rhombohedral InGa6As3Sb4 in R3m, rhombohedral by r2SCAN → formation energy per atom -0.26 eV per atom